Computed values

Q: What does r²SCAN+rVV10 give for ThHSe (P4/nmm)?
A: The unit cell volume is 108.4 Å³, the number of formula units Z is 2 and the volume per atom is 18.06 Å³.

Q: What does rVV10 give for Fe3Al2Si4 (Cmcm)?
A: The unit cell volume (Z = 4) is 455.4 Å³.

Q: What does HSE give for LiScRhPt (F-43m)?
A: The unit cell volume is 238.3 Å³ and the number of formula units Z is 4.

Task: estimate the r²SCAN+rVV10 result for PdPb (P63/mmc).
Answer: conventional cell volume (4 atoms) 86.48 Å³ and volume per atom 21.62 Å³

Q: What does r²SCAN give for CaBeAs2 (P21/m)?
A: The unit cell volume (Z = 2) is 153.4 Å³.

Task: estimate the HSEsol result for Na20Ag3InGe8Se28 (P1).
Answer: unit-cell volume (Z = 1) 1522 Å³ and volume per atom 25.37 Å³

Task: estimate the GGA-PBE result for GeSi5 (P3m1).
Answer: volume of the conventional unit cell 125.6 Å³, number of formula units Z 1 and volume per atom 20.93 Å³

Task: estimate the GGA-PBEsol result for Ag3Cu (P4/nmm).
Answer: unit cell volume 122.7 Å³ and number of atoms in the cell 8

Task: estimate the r²SCAN result for β-pyrochlore KOs2O6.
Answer: volume of the unit cell 1029 Å³ and number of atoms in the cell 72

Task: estimate the r²SCAN result for Ra3Pd8 (P-4m2).
Answer: volume of the conventional unit cell (11 atoms) 255.5 Å³

Task: estimate the r²SCAN result for Hf2ZrNiSi4 (Pm).
Answer: cell volume V 130.2 Å³ and number of atoms in the cell 8

Task: estimate the DFT-LDA result for zinc-blende GaAs.
Answer: unit cell volume (8 atoms) 176.8 Å³